Calculated properties

According to DFT (r2SCAN), Hf2GaAs3 (space group P-4m2) has a rigidity modulus of 66.4 GPa, a Young's modulus of 168 GPa, a ν of 0.27, a density of 9.74 g/cm³, a bulk modulus B of 119 GPa and a Ranganathan–Ostoja-Starzewski anisotropy index of 0.79.
At the DFT (r2SCAN) level, Y2ScPd9 (space group P4/mmm) shows an elastic constant C11 of 197 GPa, an elastic constant C12 of 119 GPa, an elastic constant C13 of 117 GPa, an elastic constant C33 of 196 GPa, an elastic constant C44 of 75.1 GPa and an elastic constant C66 of 74.4 GPa.